Compound; Space group; Functional; Remark; Result
YBiSnO₆; Pna2₁; r2SCAN+rVV10; -; "unit cell volume (Z = 4) 465.5 Å³; volume per atom 12.93 Å³"
Ga₂AlSb₃; P3m1; PET-MAD-S 1.6 (machine-learned potential); -; unit cell volume (6 atoms) 174.7 Å³
Sc₂Hf₄Si₃; I4/mcm; r2SCAN; -; "unit cell volume 685.1 Å³; number of formula units Z 4"
WO₃ (tungsten trioxide); P4̄2₁m; PET-MAD-S 1.6 (machine-learned potential); -; "unit cell volume (Z = 4) 222.7 Å³; volume per atom 13.92 Å³"
Pb₅HgSe₃Te₃; P3m1; PBEsol; -; "unit cell volume (12 atoms) 355.4 Å³; volume per atom 29.61 Å³"
Mg(SH)Cl; P6₃mc; r2SCAN+rVV10; -; "unit cell volume 148.3 Å³; number of atoms in the cell 8; volume per atom 18.54 Å³"
Ba₃Si₄; Immm; PBE; -; unit cell volume (Z = 2) 399.8 Å³
Ba5Ga2Si2; Ima2; r2SCAN; -; unit cell volume (36 atoms) 1318 Å³
YFe2Co5B2; Cmmm; r2SCAN; -; "unit cell volume 225.4 Å³; number of formula units Z 2"
MoN (molybdenum mononitride); P6₃/mmc; LDA; -; "unit cell volume 77.53 Å³; number of atoms in the cell 8; volume per atom 9.691 Å³"
211 MAX phase Nb₂AlC; -; r2SCAN; -; "unit cell volume (8 atoms) 116.3 Å³; volume per atom 14.54 Å³"
K₂V₂HF₃Cl₄; Fmmm; PBEsol; -; "unit cell volume (48 atoms) 922.0 Å³; volume per atom 19.21 Å³"
Ru₃Mo₅; C2/m; PET-MAD-S 1.6 (machine-learned potential); -; unit cell volume (16 atoms) 238.0 Å³
La₂RuSiAs; P4/nmm; r2SCAN; -; "unit cell volume (10 atoms) 255.1 Å³; volume per atom 25.51 Å³"
Al3In2P3Sb2; Cm; PBEsol; -; "unit cell volume 513.7 Å³; number of atoms in the cell 20"
CrNp₈S₁₇; C2/m; r2SCAN; -; "unit cell volume 1149 Å³; number of atoms in the cell 52"
bct tin; I4/mmm; PET-OMat-S (machine-learned potential); doubtful: it relaxed to a cell whose proportions differ from the given one's by over 8%; "unit cell volume 55.74 Å³; number of atoms in the cell 2; volume per atom 27.87 Å³"
Ru₄CoIr₇; C2; PBEsol; -; unit cell volume (24 atoms) 324.1 Å³
CsAgPo; P4/nmm; LDA; -; "unit cell volume 212.3 Å³; number of atoms in the cell 6"
InAl₂SbAs₂; Imm2; PBE; -; "unit cell volume 329.9 Å³; number of formula units Z 2"
TaPO; P21/c; SevenNet-0 (machine-learned potential); -; "unit cell volume (Z = 4) 173.8 Å³; volume per atom 14.48 Å³"
InGaSSe2; Cc; r2SCAN; -; "unit cell volume 613.4 Å³; number of atoms in the cell 20"
GeSi₈C; R3m; PET-MAD-S 1.6 (machine-learned potential); -; "unit cell volume (hexagonal axes) 550.8 Å³; number of formula units Z 3"
YCu₂ScS₄; P2₁/m; r2SCAN; -; "unit cell volume 311.2 Å³; number of atoms in the cell 16"
LiTiVO₄; P4₁; r2SCAN+U; -; unit cell volume (Z = 4) 292.6 Å³
HfTi₃AuZn; Cm; PBEsol; -; "unit cell volume 203.5 Å³; number of atoms in the cell 12"
Ru₂Co₂Ni; I4mm; PBEsol; -; "unit cell volume 115.1 Å³; number of formula units Z 2"
InGa₂PBi₂; I4̄m2; PET-OMat-S (machine-learned potential); -; "unit cell volume 371.3 Å³; number of atoms in the cell 12"
Sc2O3; C2/m; r2SCAN0; -; "unit cell volume (Z = 4) 237.8 Å³; volume per atom 11.89 Å³"
WO₂ (tungsten dioxide); Fm3̄m; LDA; -; "unit cell volume (12 atoms) 115.1 Å³; volume per atom 9.593 Å³"
Au₂ZnGeSe₄; Pmn2₁; PBEsol; -; "unit cell volume 380.0 Å³; number of formula units Z 2"
Ba₂InCrO₅; Ima2; PBE+U; -; "unit cell volume 600.5 Å³; number of formula units Z 4"